[PET-MAD-S 1.6 (machine-learned potential)] ordered ZnSn0.5Si0.5P2 in I-4, no. 82: cell volume (16 atoms) = 331.8 Å³